Computed values

When NiC4O4·4H2O (C2/c) is calculated with r2SCAN+U+rVV10, the electron effective mass along [001] is 1.4 m_0, the electron effective mass along b is 9.1 m_0 and the electron effective mass perpendicular to the bc plane is 21 m_0.

When the Ca3PN (110)/tetragonal BaTiO3 (110) interface is calculated with r2SCAN+rVV10 with HSE06 band edges, the VBM of the film relative to the substrate is 3.23 eV and the CBM of the film relative to the substrate is 1.56 eV.